{"formula": "Br6GeK2Pb", "sg": "R3", "xc": "r²SCAN+rVV10", "Vzz(Pb) [×10²¹ V/m²]": 2.30, "EFG asymmetry parameter η at the Pb site": 0.00, "Vzz(Ge) [×10²¹ V/m²]": 0.28, "EFG asymmetry parameter η at the Ge site": 0.00, "absolute value of the nuclear quadrupole coupling constant of germanium [MHz]": 1.33, "highest Ge NQR frequency [MHz]": 0.221}